Q: What does r2SCAN give for RaThInP3 in Cmcm, no. 63?
A: The unit cell volume is 702.0 Å³ and the number of atoms in the cell is 24.

Q: What does PET-OMat-S (machine-learned potential) give for LaIr2GeP in P4/nmm, no. 129?
A: The unit cell volume (10 atoms) is 178.9 Å³ and the volume per atom is 17.89 Å³.

Q: What does r2SCAN+rVV10 give for Tl2Se (thallous selenide) in P-3m1, no. 164?
A: The volume of the unit cell is 94.47 Å³ and the number of formula units Z is 1.

Task: estimate the r2SCAN result for TaNb6Au in Pm-3, no. 200.
Answer: unit cell volume 144.6 Å³ and number of atoms in the cell 8

Q: What does r2SCAN give for GeSi7 in P-43m, no. 215?
A: The volume of the conventional unit cell is 163.2 Å³ and the number of formula units Z is 1.

Q: What does r2SCAN give for CrZr4O8 in P2_12_12, no. 18?
A: The cell volume (Z = 4) is 608.9 Å³.

Q: What does PET-OMAD-S (machine-learned potential) give for chalcopyrite ZnGeSb2?
A: The unit-cell volume (16 atoms) is 449.6 Å³.

Task: estimate the PET-MAD-S 1.6 (machine-learned potential) result for SiGe in P3m1, no. 156.
Answer: unit cell volume 171.4 Å³ and number of atoms in the cell 8

Q: What does PET-OMat-S (machine-learned potential) give for AlGaSb2 in P-4m2?
A: The unit cell volume is 120.6 Å³, the number of formula units Z is 1 and the volume per atom is 30.14 Å³.

Q: What does PBE give for MgZn4SeTe4 in Imm2, no. 44?
A: The volume of the conventional unit cell (20 atoms) is 584.2 Å³.

Task: estimate the SCAN result for half-Heusler TiNiPb in F-43m, no. 216.
Answer: unit cell volume (12 atoms) 211.5 Å³ and volume per atom 17.62 Å³

Q: What does PBEsol give for ZrSi4C5 in R3m, no. 160?
A: The unit cell volume (hexagonal axes, 30 atoms) is 341.9 Å³ and the volume per atom is 11.40 Å³.

Task: estimate the r2SCAN+rVV10 result for Ba2CuGeSi2 in Pmm2, no. 25.
Answer: cell volume 151.8 Å³ and number of atoms in the cell 6

Q: What does RPBE give for BaHCl (barium hydride chloride) in P6_3/mmc, no. 194 (remark: doubtful: it relaxed to a cell whose proportions differ from the given one's by over 8%)?
A: The volume of the unit cell is 155.0 Å³ and the number of atoms in the cell is 6.

Task: estimate the PET-OMAD-S (machine-learned potential) result for Na3LaO3 in Pm-3m, no. 221.
Answer: unit cell volume (7 atoms) 116.1 Å³

Q: What does r2SCAN give for Ta2NiPd9 in P4/mmm?
A: The unit-cell volume is 178.8 Å³ and the number of formula units Z is 1.